Sc8Se3S4 (C2/m)
functional: HSE06
computed E_gap: 0.0 eV

wurtzite silicon carbide, +1.2% uniaxial strain along [1-100]
functional: WC
computed E_gap: 2.2 eV
expt.: unstrained SiC (2H, P63mc): band gap = 3.3 eV